First-principles data

1. MnRh2Cu (space group P4/mmm): DFT (r2SCAN) (remark: metallic, and in good metals electrons carry most of the heat) K/G 2.44, longitudinal wave speed cL 5.34 km s⁻¹, shear wave velocity 2.75 km s⁻¹, Debye sound velocity vD 3.08 km s⁻¹, Debye temperature 388 K, amorphous limit of the lattice thermal conductivity 1.1 W/mK
2. monoclinic Bi2P4O13 (space group C2/c): DFT (r2SCAN) K/G 1.43, longitudinal wave speed cL 4.59 km s⁻¹, shear wave velocity 2.76 km s⁻¹, Debye sound velocity vD 3.05 km s⁻¹, Debye temperature 378 K, amorphous limit of the lattice thermal conductivity 0.97 W/mK